Calculated properties

At the r2SCAN+rVV10 level, CaLa2Se4 (I-42d) shows a conventional cell volume of 733.3 Å³, a number of formula units Z of 4 and a volume per atom of 26.19 Å³. At the DFT (PBE) level, γ-TaNO shows a conventional cell volume (Z = 8) of 330.1 Å³. According to r2SCAN+rVV10, Sr(OH)2·H2O (Pmc2_1) has a unit-cell volume (Z = 2) of 146.7 Å³. At the SevenNet-l3i5 (machine-learned potential) level, In3Au3Ni3Cu (P3m1) shows a conventional cell volume of 175.4 Å³ and a number of atoms in the cell of 10. According to DFT (PBE), W2VN3 (Amm2) has a volume of the conventional unit cell (12 atoms) of 117.7 Å³. At the MEAM (force field) level, fcc Cu shows a volume of the conventional unit cell (4 atoms) of 47.17 Å³ and a volume per atom of 11.79 Å³. At the PET-MAD-S 1.6 (machine-learned potential) level, Hf4NbMoC5N (P1) shows a unit-cell volume of 140.5 Å³ and a number of atoms in the cell of 12. According to r2SCAN meta-GGA, alpha-B has a cell volume V (hexagonal axes, 36 atoms) of 259.9 Å³. At the r2SCAN+rVV10 level, Sn2ZnHgAs4 (I-4) shows a volume of the conventional unit cell of 423.5 Å³ and a number of formula units Z of 2. According to MACE-MPA-0 (machine-learned potential), TiZr3O8 (Immm) has a volume of the conventional unit cell of 304.0 Å³, a number of formula units Z of 2 and a volume per atom of 12.67 Å³. According to PET-MAD-S 1.6 (machine-learned potential), Pt2RbCs3Cl12 (P-4m2) has a volume of the unit cell of 540.4 Å³, a number of formula units Z of 1 and a volume per atom of 30.02 Å³. According to r2SCAN meta-GGA, IrRhRuV (Pmmm) has a unit cell volume (Z = 1) of 54.20 Å³. At the SevenNet-l3i5+D3(BJ) (machine-learned potential) level, SbSe2 (C2/m) shows a unit cell volume (Z = 4) of 319.3 Å³ and a volume per atom of 26.61 Å³. At the r2SCAN meta-GGA level, Sn2AgAuPd (P3m1) shows a unit-cell volume (5 atoms) of 103.2 Å³. According to HSE06 hybrid DFT, ordered Na0.5Li0.5Cl0.5Br0.5 (Pmm2) has a unit cell volume (4 atoms) of 109.4 Å³ and a volume per atom of 27.35 Å³. According to r2SCAN meta-GGA, TlBSe3 (Cc) has a volume of the unit cell (Z = 4) of 503.0 Å³ and a volume per atom of 25.15 Å³. According to DFT (PBEsol), ordered CdPbS0.5SeTe0.5 (Amm2) has a unit cell volume (16 atoms) of 532.2 Å³. According to r2SCAN meta-GGA, MgS (P4) has a unit cell volume of 1412 Å³ and a number of atoms in the cell of 78. At the r2SCAN meta-GGA level, Ni2In-type BaH2 shows a cell volume V (Z = 2) of 102.3 Å³. According to r2SCAN meta-GGA, Ga3PtMg3Ge2 (P-62m) has a volume of the unit cell of 158.4 Å³ and a number of formula units Z of 1. According to r2SCAN meta-GGA, Ni2RhFe (P4/mmm) has a volume of the conventional unit cell (Z = 1) of 47.58 Å³. At the DFT (PBE) level, LaCuO2 (Pnnm) shows a cell volume (Z = 2) of 129.0 Å³ and a volume per atom of 16.13 Å³. At the r2SCAN meta-GGA level, Co4Ca2Ge3P (P4mm) shows a volume of the conventional unit cell (10 atoms) of 154.9 Å³ and a volume per atom of 15.49 Å³. At the r2SCAN meta-GGA level, Ga3PAs2 (Imm2) shows a unit cell volume (Z = 2) of 262.3 Å³.